First-principles data

Ti4Rh5Al in #123 by MACE-MPA-0 (machine-learned potential) => cell volume (10 atoms) 146.6 Å³, volume per atom 14.66 Å³
zirconium disilicide (ZrSi2) in #70 by PET-MAD-S 1.6 (machine-learned potential) => cell volume (24 atoms) 399.8 Å³, volume per atom 16.66 Å³
Y4InN5 in #166 by DFT-PBEsol => cell volume (hexagonal axes, Z = 3) 418.1 Å³
MgFe6GaGe5 in #187 by DFT-PBE => cell volume (13 atoms) 176.7 Å³, volume per atom 13.59 Å³
wurtzite ZnS in P63mc by SevenNet-0 (machine-learned potential) => cell volume 81.06 Å³, number of formula units Z 2, volume per atom 20.26 Å³
TaSn3S4Se4 in #156 by HSE06+D3(BJ) => cell volume (Z = 1) 262.2 Å³, volume per atom 21.85 Å³
AlB3P2Sb2 in #35 by DFT-PBEsol => cell volume 267.9 Å³, number of atoms in the cell 16, volume per atom 16.74 Å³
Zr2InN in #166 by r2SCAN+SOC => cell volume (hexagonal axes) 209.7 Å³, number of formula units Z 3
Sr3WO6 in C2/m by DFT-r2SCAN => cell volume 297.2 Å³, number of atoms in the cell 20
Pu3SnC in #221 by DFT-r2SCAN => cell volume (Z = 1) 118.7 Å³
HfRh in #123 by TM => cell volume (Z = 1) 33.91 Å³
BaSrRu2Te2O12 in #5 by DFT-HSE06 => cell volume 530.1 Å³, number of formula units Z 2
Cs4Na2Li2TeSe3 in #42 by PET-OMat-S (machine-learned potential) => cell volume 1646 Å³, number of formula units Z 4, volume per atom 34.29 Å³
YBaCuFeO5 in P4mm by DFT-PBE => cell volume (9 atoms) 118.5 Å³
PbGe11O16 in #21 by DFT-PBEsol => cell volume 769.9 Å³, number of atoms in the cell 56
Ti4CN in I-4m2 by MACE-MPA-0 (machine-learned potential) => cell volume (12 atoms) 157.4 Å³
C15 HfW2 by rVV10+SOC => cell volume (Z = 8) 449.0 Å³
Zn2TiSnO6 in #146 by DFT-HSE06 => cell volume (hexagonal axes) 322.0 Å³, number of formula units Z 3
Nb6TcAu in #200 by DFT-r2SCAN => cell volume 139.8 Å³, number of atoms in the cell 8
TiTaIrNi5 in Pmm2 by DFT-PBEsol => cell volume (Z = 1) 97.04 Å³, volume per atom 12.13 Å³
PtAs2 in C2/c by PET-OMat-S (machine-learned potential) => cell volume (12 atoms) 247.7 Å³
RuNi2Si4 in #166 by DFT-HSE06 => cell volume (hexagonal axes, Z = 3) 276.8 Å³, volume per atom 13.18 Å³
Cs3RbN6Cl2 in P4 by SCAN+rVV10 => cell volume 292.4 Å³, number of atoms in the cell 12, volume per atom 24.37 Å³
In2Ga2PSb3 in #156 by DFT-PBEsol => cell volume 234.6 Å³, number of atoms in the cell 8